First-principles data

LDA gives Zn3MgTe4 (No. 121) (compare: mixture) a DFT-LDA atomic volume of 28.21 Å³/atom and an energy of formation ΔEf (DFT-LDA) of -0.494 eV per atom.